First-principles data

r²SCAN gives Ce₂Y₂FeCo₃Si₄ [No. 35] a conventional cell volume (Z = 2) of 436.8 Å³.